DFT results

| Compound | Symmetry | Functional | Result |
|---|---|---|---|
| Hf4Si2CN | P-3m1 | optB86b-vdW | unit cell volume (8 atoms) 120.5 Å³ |
| Ta<sub>2</sub>Ni<sub>3</sub>PdAu<sub>2</sub> | I2<sub>1</sub>2<sub>1</sub>2<sub>1</sub>, orthorhombic | r2SCAN | unit cell volume (Z = 4) 456.4 Å³; volume per atom 14.26 Å³ |
| InAlAsSb | P222<sub>1</sub>, orthorhombic | PBEsol | unit cell volume 227.4 Å³; number of formula units Z 2 |
| YCo2Ge2 | I4/mmm | LDA | unit cell volume (Z = 2) 148.8 Å³ |
| GaBN<sub>2</sub> | Pmm2, orthorhombic | r2SCAN+rVV10 | unit cell volume (Z = 2) 88.96 Å³ |
| FeMo2 | P-3m1 | PBEsol | unit cell volume 42.15 Å³; number of atoms in the cell 3; volume per atom 14.05 Å³ |
| Zn<sub>2</sub>Sn<sub>3</sub>O<sub>8</sub> | P6<sub>3</sub>mc, hexagonal | HSE06 | unit cell volume 316.2 Å³; number of formula units Z 2 |
| NaHg<sub>2</sub>GaS<sub>4</sub> | I-42m, tetragonal | PBEsol | unit cell volume (Z = 2) 385.8 Å³ |